Calculated properties

We ran HSEsol on K2Mo2O7 (potassium dimolybdate) in No. 2 and found that its computed E_gap is 5.00 eV. When Fr2RbScI6 in No. 225 is calculated with HSE, the computed E_gap is 3.60 eV.